First-principles data

When orthorhombic RuMgSb [Pnma, #62] is calculated with r²SCAN, the worst-axis ρ0λ is 37.6 ×10⁻¹⁶ Ω m².
We ran r²SCAN on Ca3Pt5Al6 [Pmmn] and found that its worst-axis ρ0λ is 60.4 ×10⁻¹⁶ Ω m².
We ran r²SCAN on orthorhombic SnLaGe [Cmcm, #63] and found that its worst-axis ρ0λ is 35.7 ×10⁻¹⁶ Ω m².
We ran r²SCAN on orthorhombic ZnAu2SrGe [Imm2, #44] and found that its worst-axis ρ0λ is 20.7 ×10⁻¹⁶ Ω m².
When LaRh4B4 [P42/n] is calculated with r²SCAN, the worst-axis ρ0λ is 44.6 ×10⁻¹⁶ Ω m².
We ran r²SCAN on orthorhombic Al5CuPtCa [Imm2, #44] and found that its worst-axis ρ0λ is 19.4 ×10⁻¹⁶ Ω m².
When Sr3Cu8Zn3 [Immm] is calculated with r²SCAN, the worst-axis ρ0λ is 39.4 ×10⁻¹⁶ Ω m².
When Eu3Ag2 [P4/mbm] is calculated with r²SCAN, the worst-axis ρ0λ is 31.3 ×10⁻¹⁶ Ω m² and the degree of spin polarization of the current is -25 %.